Simulation summary

At the PET-MAD-S 1.6 (machine-learned potential) level, Ba2PbSnO6 [P4/mmm] shows a unit-cell volume (10 atoms) of 149.9 Å³ and a volume per atom of 14.99 Å³.